First-principles data

DFT-r2SCAN gives V5Pt (C2/m) a unit-cell volume of 160.8 Å³ and a number of formula units Z of 2. rev-vdW-DF2 gives Hf2Au (I4/mmm) a unit-cell volume (6 atoms) of 120.7 Å³. DFT-r2SCAN predicts that zirconium(IV) silicate (F-43m) has a unit-cell volume (24 atoms) of 559.9 Å³ and a volume per atom of 23.33 Å³. r2SCAN+rVV10 gives RbCu2ZrCl8 (P-1) a unit-cell volume (12 atoms) of 317.0 Å³.